Computed values

- BiAuO3 (Pnma), at 300 K: r²SCAN+rVV10 median v<sub>g</sub> of heat-carrying phonons along the κ<sub>max</sub> direction 1.7 km s⁻¹, κ-weighted median phonon lifetime for transport along the most conductive direction 14 ps
- Hf3NbAl8 (R3m), (0001) surface, ending in 3 Al over Hf, Al, Hf, 3 Al and Nb: DFT-r2SCAN WF 4.12 eV
- NbIrP (P-62m): DFT-r2SCAN Nb 4d contribution to N(E<sub>F</sub>) in states per eV per Nb atom 1.10, Ir 5d contribution to N(E<sub>F</sub>) in states per eV per Ir atom 0.45, P 3p contribution to N(E<sub>F</sub>) in states per eV per P atom 0.091
- EuOsSi (P4/nmm): DFT-r2SCAN volume per atom 21.0 Å3/atom
- Al<sub>4</sub>GaIn<sub>3</sub>As<sub>8</sub> (Pm, no. 6): DFT-PBEsol E<sub>f</sub> -0.32 eV atom⁻¹
- Zn<sub>4</sub>MgSe<sub>3</sub>Te<sub>2</sub> (R3m, no. 160), (0001)-plane biaxial strain: +2%: DFT-r2SCAN lowest zone-centre optic mode frequency (negative when imaginary) 29.61 cm^-1
- Ga<sub>2</sub>Ru (Fddd, no. 70): strained cells' stresses (r²SCAN+rVV10) longitudinal elastic modulus (AMSET input) 324 GPa
- PbHgCs<sub>2</sub>Se<sub>4</sub> (I-4, no. 82): SOGGA11 m<sub>e</sub>* 0.68 m_0
- SrFe(SeO4)2 (#2): r²SCAN+U local magnetic moment on Fe 3.51 μ_B
- AgCuAl2Te4 (#82), N-on-Te substitution: DD-RSH-CAM charge-state transition level (1−/0) referenced to the VBM 0.08 eV, charge-state transition level (1−/0) under the CBM 2.47 eV
- Ni<sub>5</sub>Mn (Cmmm, no. 65), using the TaNi<sub>5</sub> cell parameters: MACE-MPA-0 (machine-learned potential) (remark: without LO-TO splitting) highest Γ-point phonon frequency 220 cm^-1
- Pt<sub>5</sub>V (Cmmm, no. 65): DFT-r2SCAN volume scaling exponent of the magnetic moment 2.37, incompressibility K 256 GPa
- ZnCr2F12 (P-1): r²SCAN+U+rVV10 m<sub>e</sub>* 12.00 m_0
- In<sub>0.3125</sub>Al<sub>0.5</sub>Ga<sub>0.1875</sub>As/In<sub>0.6875</sub>Al<sub>0.25</sub>Ga<sub>0.0625</sub>As<sub>0.9375</sub>P<sub>0.0625</sub> heterojunction, pseudomorphic on InP(001): HSE06 + SOC CBO (In<sub>0.6875</sub>Al<sub>0.25</sub>Ga<sub>0.0625</sub>As<sub>0.9375</sub>P<sub>0.0625</sub> − In<sub>0.3125</sub>Al<sub>0.5</sub>Ga<sub>0.1875</sub>As) -0.340 eV, VBO (In<sub>0.3125</sub>Al<sub>0.5</sub>Ga<sub>0.1875</sub>As − In<sub>0.6875</sub>Al<sub>0.25</sub>Ga<sub>0.0625</sub>As<sub>0.9375</sub>P<sub>0.0625</sub>) -0.0863 eV, calculated E<sub>g</sub>(In<sub>0.3125</sub>Al<sub>0.5</sub>Ga<sub>0.1875</sub>As) 1.40 eV, calculated E<sub>g</sub>(In<sub>0.6875</sub>Al<sub>0.25</sub>Ga<sub>0.0625</sub>As<sub>0.9375</sub>P<sub>0.0625</sub>) 0.972 eV
- SnSc<sub>2</sub>MgO<sub>6</sub> (R3, no. 146), under 12 GPa: rigid-ion Morse (force field) volume per atom 10.9 Å3/atom
- AuTeI (P2<sub>1</sub>/c, no. 14): r²SCAN + SOC (remark: The undoped crystal's own electrons and holes change the coefficient by 10 μV/K or more up to 10¹⁸ per cm³ at 600 K and up to 10¹⁹ at 900 K, and the second set's often at heavier doping and lower temperature too. Those values hang on the gap, and on giving electrons and holes the same relaxation time. r2SCAN usually makes a gap too narrow. HSE06 gives these bands a gap of 1.15 eV) undoped Seebeck coefficient at 600 K in the density-of-states scattering model -5 μV K⁻¹, undoped Seebeck coefficient at 900 K in the density-of-states scattering model -14 μV K⁻¹